At the r²SCAN+rVV10 level, Y$_2$PCl$_2$ (P$\bar{3}$m1) shows an energy above the convex hull of 0.0 meV atom⁻¹, a cohesive energy of 5.27 eV per atom, a DOS at the Fermi level of 0.24 per eV per atom, a bare linear specific-heat coefficient γ$_b$ of 2.85 mJ/(mol K²) and a density ρ of 3.76 g/cc.
At the r²SCAN level, Co$_{12}$La$_2$P$_7$ (P$\bar{6}$) shows an energy above the convex hull of 34 meV atom⁻¹, a cohesive energy of 4.85 eV per atom, a DOS at the Fermi level of 0.41 per eV per atom, a bare linear specific-heat coefficient γ$_b$ of 20.4 mJ/(mol K²) and a density ρ of 7.60 g/cc.
According to r²SCAN+rVV10, InCdPS (R3m) has a constant-volume heat capacity (Cv, 50 K) of 32.4 J/(mol K), a constant-volume heat capacity (Cv, 100 K) of 56.8 J/(mol K), a constant-volume heat capacity (Cv, 200 K) of 82.8 J/(mol K), a constant-volume heat capacity (Cv, 298 K) of 91.2 J/(mol K), a constant-volume heat capacity (Cv, 600 K) of 97.6 J/(mol K) and a constant-volume heat capacity (Cv, 1000 K) of 98.8 J/(mol K).
At the r²SCAN level, Ca$_6$Si$_2$ON (Fm$\bar{3}$m) shows an energy above the convex hull of 19 meV atom⁻¹, a cohesive energy of 4.16 eV per atom, a DOS at the Fermi level of 0.49 per eV per atom, a bare linear specific-heat coefficient γ$_b$ of 11.6 mJ/(mol K²) and a density ρ of 2.55 g/cc.
At the r²SCAN level, Al$_5$Pd$_4$Ti (P4/mmm) shows a constant-volume heat capacity (Cv, 50 K) of 60 J/(mol K), a constant-volume heat capacity (Cv, 100 K) of 137 J/(mol K), a constant-volume heat capacity (Cv, 200 K) of 207 J/(mol K), a constant-volume heat capacity (Cv, 298 K) of 229 J/(mol K), a constant-volume heat capacity (Cv, 600 K) of 244 J/(mol K) and a constant-volume heat capacity (Cv, 1000 K) of 247 J/(mol K).
According to r²SCAN, Zn$_3$Cr (I4/mmm) has an energy above the convex hull of 80 meV atom⁻¹, a cohesive energy of 1.98 eV per atom, a DOS at the Fermi level of 0.32 per eV per atom, a bare linear specific-heat coefficient γ$_b$ of 3.04 mJ/(mol K²) and a density ρ of 7.23 g/cc.
At the r²SCAN level, CuCaSrGe$_3$ (Fmmm) shows an energy above the convex hull of 1 meV atom⁻¹, a cohesive energy of 3.84 eV per atom, a DOS at the Fermi level of 0.15 per eV per atom, a bare linear specific-heat coefficient γ$_b$ of 2.10 mJ/(mol K²) and a density ρ of 4.99 g/cc.
According to r²SCAN, Au6Sn2Si (P21/c) has an energy above the convex hull of 95 meV atom⁻¹, a cohesive energy of 3.50 eV per atom, a DOS at the Fermi level of 0.36 per eV per atom, a bare linear specific-heat coefficient γ$_b$ of 7.74 mJ/(mol K²), a density ρ of 13.24 g/cc and a formation energy E$_f$ calculated with spin–orbit coupling (SOC) of 0.025 eV per atom.
At the PBEsol+DMFT level, Al$_2$MoWN$_4$ (P3m1) shows a Sommerfeld coefficient γ of 3.552 mJ/(mol K²).
According to r²SCAN+rVV10, KAgPuTeSe2 (P21/m) has an energy above the convex hull of 31 meV atom⁻¹, a cohesive energy of 3.83 eV per atom, a DOS at the Fermi level of 0.44 per eV per atom, a bare linear specific-heat coefficient γ$_b$ of 6.18 mJ/(mol K²), a density ρ of 6.38 g/cc and a formation energy E$_f$ calculated with spin–orbit coupling (SOC) of -1.222 eV per atom.
At the a learned potential, harmonic, at constant volume, on a structure that the potential relaxed and DFT didn't level, Mo$_3$Y$_2$O$_{12}$ (R$\bar{3}$c) shows a harmonic vibrational heat capacity at T = 298 K using a machine-learning force field (MLFF) of 318 J/(mol K).
At the r²SCAN level, ZrHf$_3$N (Immm) shows an energy above the convex hull of 112 meV atom⁻¹, a cohesive energy of 6.65 eV per atom, a DOS at the Fermi level of 0.89 per eV per atom, a bare linear specific-heat coefficient γ$_b$ of 10.45 mJ/(mol K²), a density ρ of 11.47 g/cc and a formation energy E$_f$ calculated with spin–orbit coupling (SOC) of -0.735 eV per atom.
At the PBEsol+DMFT level, Ni5CdP (P4/mmm) shows a Sommerfeld coefficient γ of 12.894 mJ/(mol K²).
At the PBEsol+DMFT level, CoCrV$_2$ (P4/mmm) shows a Sommerfeld coefficient γ of 15.428 mJ/(mol K²).
According to r²SCAN, InCo$_4$Mg (F$\bar{4}$3m) has an energy above the convex hull of 88 meV atom⁻¹, a cohesive energy of 3.79 eV per atom, a DOS at the Fermi level of 0.86 per eV per atom, a bare linear specific-heat coefficient γ$_b$ of 12.18 mJ/(mol K²) and a density ρ of 7.58 g/cc.
At the PBEsol+DMFT level, TiS (P6$_3$/mmc) shows a Sommerfeld coefficient γ of 4.768 mJ/(mol K²).
According to r²SCAN+rVV10, Y$_4$GeSb$_2$As (P2/m) has an energy above the convex hull of 70 meV atom⁻¹, a cohesive energy of 5.10 eV per atom, a DOS at the Fermi level of 0.33 per eV per atom, a bare linear specific-heat coefficient γ$_b$ of 6.32 mJ/(mol K²), a density ρ of 5.73 g/cc and a formation energy E$_f$ calculated with spin–orbit coupling (SOC) of -1.346 eV per atom.
At the PBEsol+DMFT level, Zn$_3$Ni$_2$Y$_3$ (P$\bar{6}$2m) shows a Sommerfeld coefficient γ of 12.152 mJ/(mol K²).
At the r²SCAN level, Ru$_2$CoMo (P4/mmm) shows an energy above the convex hull of 109 meV atom⁻¹, a cohesive energy of 5.66 eV per atom, a DOS at the Fermi level of 0.74 per eV per atom, a bare linear specific-heat coefficient γ$_b$ of 6.96 mJ/(mol K²) and a density ρ of 11.17 g/cc.
At the r²SCAN+U level, Mn$_2$Tl$_3$LiCl$_9$ (P$\bar{3}$m1) shows an energy above the convex hull of 35 meV atom⁻¹, a DOS at the Fermi level of 0.14 per eV per atom, a bare linear specific-heat coefficient γ$_b$ of 4.8 mJ/(mol K²), a density ρ of 4.76 g/cc and a formation energy E$_f$ calculated with spin–orbit coupling (SOC) of -1.389 eV per atom.
According to r²SCAN, Cu$_2$Y$_2$O$_2$TeS (P4mm) has a phonon entropy S$_{ph}$(50 K) of 32.8 J/(mol K), a phonon entropy S$_{ph}$(100 K) of 92.0 J/(mol K), a phonon entropy S$_{ph}$(200 K) of 186.4 J/(mol K), a phonon entropy S$_{ph}$(298 K) of 253.6 J/(mol K), a phonon entropy S$_{ph}$(600 K) of 384.0 J/(mol K) and a phonon entropy S$_{ph}$(1000 K) of 484.0 J/(mol K).
According to PBEsol+DMFT, Ni$_5$B$_2$ (Cmmm) has a Sommerfeld coefficient γ of 36.225 mJ/(mol K²).
According to r²SCAN+rVV10, NiTeSe (Cm) has an energy above the convex hull of 32 meV atom⁻¹, a cohesive energy of 3.64 eV per atom, a DOS at the Fermi level of 0.42 per eV per atom, a bare linear specific-heat coefficient γ$_b$ of 2.97 mJ/(mol K²), a density ρ of 6.98 g/cc and a formation energy E$_f$ calculated with spin–orbit coupling (SOC) of -0.263 eV per atom. Experiment gives NiTeSe (kitkaite, hexagonal, P-3m1) a density of 7.19 g/cm³.
According to r²SCAN+rVV10, amorphous Nb$_2$O$_5$–TeO$_2$ (55 mol% Nb$_2$O$_5$, 45 mol% TeO$_2$) (remark: a learned potential made the glass) has a vibrational contribution to the entropy at 300 K of 2.49 k_B per atom and a vibrational zero-point energy of 69.2 meV atom⁻¹.